DFT results

formula  symmetry  theory  remark  result
Sr2ZrSnO6  Pmm2  GGA-PBE  -  cell volume (10 atoms) 142.4 Å³
Rh3IrAl4  P4/mmm  HSE12s  -  volume of the unit cell 104.1 Å³; number of atoms in the cell 8; volume per atom 13.01 Å³
W2Cr  Cmcm, No. 63  r²SCAN  -  unit cell volume (Z = 4) 173.8 Å³; volume per atom 14.48 Å³
Zr4BN3  Pm-3m, No. 221  r²SCAN  -  cell volume V 101.0 Å³; number of formula units Z 1
Mn4Fe8CoNi  C2, No. 5  GGA-PBEsol  doubtful: it relaxed to a cell whose proportions differ from the given one's by over 8%  unit cell volume (28 atoms) 288.8 Å³; volume per atom 10.32 Å³
Mo3S5Te  P3m1, No. 156  r²SCAN+rVV10  -  volume of the unit cell 171.4 Å³; number of formula units Z 1; volume per atom 19.04 Å³
Sn2GeO6  P4222, No. 93  r²SCAN+rVV10  -  unit cell volume 452.9 Å³; number of formula units Z 4
Ag2Te4ICl  C2, No. 5  r²SCAN+rVV10  -  cell volume 520.6 Å³; number of formula units Z 2